* Sr2Ag2Sn (C2/c): r²SCAN density ρ 6.09 g/cm^3, signed distance to the hull of all other phases (positive above) 10 meV/atom, cohesive energy (E_coh) 3.00 eV/atom, N(EF) 0.16 per eV per atom
* Al4ZrGeO10 (Amm2): r²SCAN density ρ 4.271 g/cm^3, ⟨dNN⟩ 1.853 angstrom, a-axis length 9.905 angstrom, unit-cell parameter b 3.588 angstrom, c lattice constant 9.447 angstrom, average nearest-neighbor distance at the 6-coordinate Ge site 1.921 angstrom
* amorphous Sb52Sn12Te36: r²SCAN+rVV10 (remark: a learned potential made the glass) density ρ 6.13 g/cm^3
* ordered PtS1.5Te0.5 (C2/m): r²SCAN+D3(BJ) density ρ 8.004 g/cm^3, ⟨dNN⟩ 2.432 angstrom, a-axis length 11.16 angstrom, unit-cell parameter b 7.261 angstrom, c lattice constant 8.170 angstrom, conventional-cell β 129.7 degrees
* BaBeSiSe4 (Ama2): r²SCAN density ρ 4.28 g/cm^3, signed distance to the hull of all other phases (positive above) 19 meV/atom, cohesive energy (E_coh) 4.16 eV/atom
* Hf6WSb2 (P-62m): r²SCAN density ρ 12.89 g/cm^3, signed distance to the hull of all other phases (positive above) 83 meV/atom, cohesive energy (E_coh) 6.02 eV/atom, N(EF) 0.61 per eV per atom
* CPN3 (C2): r²SCAN+rVV10 density ρ 2.66 g/cm^3, signed distance to the hull of all other phases (positive above) 201 meV/atom, cohesive energy (E_coh) 5.19 eV/atom
* Mn4Rh6CuAuIn4 (P2_1): r²SCAN density ρ 10.39 g/cm^3, signed distance to the hull of all other phases (positive above) 39 meV/atom, cohesive energy (E_coh) 4.34 eV/atom, N(EF) 0.31 per eV per atom